First-principles data

## Ti₃Co₃BeB₂ in P-62m, No. 189, spin-orbit: if heavy
anisotropic Eliashberg theory in r2SCAN results
anisotropic Migdal–Eliashberg critical temperature Tc (r²SCAN, SOC-corrected where applicable): 0.0 K

## Rh, spin-orbit: if heavy
anisotropic Eliashberg theory in r2SCAN results
anisotropic Migdal–Eliashberg critical temperature Tc (r²SCAN, SOC-corrected where applicable): 0.6 K